Simulation summary

monoclinic Ag3Po2 (space group P2_1/m) / r2SCAN / calculated electronic band gap 0.0 eV
orthorhombic NbPt5Al4 (space group Pmmm) / r2SCAN / Im ε_inter at ħω = 3 eV 10 / Im ε_inter at ħω = 5 eV 8.6
monoclinic Sr2LaIn2Sb4 (space group C2/m) / r2SCAN+rVV10 / number of electrons in occupied 5d states per La atom 2.1 / number of electrons in occupied 4f states per La atom 0.2 / La 4f-band center vs. EF (occupied states) -1.73 eV / number of electrons in occupied 5s states per In atom 1.2 / In 5s-band center vs. EF (occupied states) -6.14 eV / number of electrons in occupied 5p states per In atom 1.8
trigonal Ti8C3Sb2N3 (space group P-3m1) / r2SCAN / number of electrons in occupied 3d states per Ti atom 2.7 / Ti 3d-band center vs. EF (occupied states) -3.22 eV / number of electrons in occupied 2p states per C atom 3.3 / C 2p-band center vs. EF (occupied states) -3.59 eV / number of electrons in occupied 5s states per Sb atom 1.6 / Sb 5s-band center vs. EF (occupied states) -10.50 eV
monoclinic Ag2PbIrCl8 (space group P2/m) / r2SCAN+rVV10 / net spin moment 0.1 μ_B/atom
cadmoselite (CdSe), nitrogen incorporated on the selenium sublattice, in the growth limit that most favours this defect / r2SCAN+rVV10 with HSE06 band edges (remark: further charges may be stable) / E_f(q = +3, EF = E_VBM) 4.00 eV / E_f(q = +2, EF = E_VBM) 3.75 eV / E_f(q = +1, EF = E_VBM) 3.83 eV / E_f(q = 0, EF = E_VBM) 3.54 eV / E_f(q = -1, EF = E_VBM) 3.72 eV
monoclinic La4FeCl5 (space group C2/m) / r2SCAN+rVV10 / net spin moment 0.1 μ_B/atom
triclinic C15H14N4O (space group P-1) / r2SCAN+rVV10 / VB1–VB2 splitting 0.01 eV